Ag3Mg4F12 (space group Im-3)
functional: DFT-r2SCAN
unscreened plasma energy of free electrons: 0.22 eV
interband onset: 2.89 eV
sunlight absorbed by an opaque piece: 94 %
daylight through a 10 nm film: 99 %
mean interband ε2 from 800 to 2500 nm: 0.19

CaPd₃Ge (space group #99)
functional: DFT-r2SCAN
unscreened plasma energy of free electrons: 4.44 eV
least unscreened plasma energy over polarisations: 4.17 eV
plasmonic quality −ε1/ε2 at 633 nm: 0.27
sunlight absorbed by an opaque piece: 38 %
daylight through a 10 nm film: 25 %
width of hyperbolic range: 0.00 eV

YNi₃Si₃ (space group #139)
functional: DFT-r2SCAN
unscreened plasma energy of free electrons: 4.99 eV
least unscreened plasma energy over polarisations: 3.32 eV
lowest plasmon: 18.31 eV
sunlight absorbed by an opaque piece: 45 %
daylight through a 10 nm film: 35 %
width of hyperbolic range: 0.00 eV

Ag₇Au₂ (space group #189)
functional: DFT-r2SCAN
unscreened plasma energy of free electrons: 7.73 eV
least unscreened plasma energy over polarisations: 7.61 eV
plasmonic quality −ε1/ε2 at 633 nm: 6.8
sunlight absorbed by an opaque piece: 12 %
daylight through a 10 nm film: 57 %
width of hyperbolic range: 0.00 eV

ScAgGe2 (space group P4/mmm)
functional: DFT-r2SCAN
unscreened plasma energy of free electrons: 6.25 eV
least unscreened plasma energy over polarisations: 6.11 eV
lowest plasmon: 15.25 eV
plasmonic quality −ε1/ε2 at 633 nm: 0.41
sunlight absorbed by an opaque piece: 31 %
daylight through a 10 nm film: 20 %

TiVCu (space group P4/nmm)
functional: DFT-r2SCAN
unscreened plasma energy of free electrons: 3.00 eV
lowest plasmon: 16.11 eV
sunlight absorbed by an opaque piece: 43 %
daylight through a 10 nm film: 16 %
mean interband ε2 from 800 to 2500 nm: 32

LaMg₈Zn₄ (space group #139)
functional: DFT-r2SCAN
unscreened plasma energy of free electrons: 4.49 eV
least unscreened plasma energy over polarisations: 3.72 eV
lowest plasmon: 11.47 eV
plasmonic quality −ε1/ε2 at 633 nm: 0.95
sunlight absorbed by an opaque piece: 25 %
daylight through a 10 nm film: 18 %

Ti₂MnSi₂ (space group #127)
functional: DFT-r2SCAN
unscreened plasma energy of free electrons: 3.10 eV
lowest plasmon: 18.66 eV
sunlight absorbed by an opaque piece: 47 %
daylight through a 10 nm film: 27 %
width of hyperbolic range: 0.00 eV
mean interband ε2 from 800 to 2500 nm: 33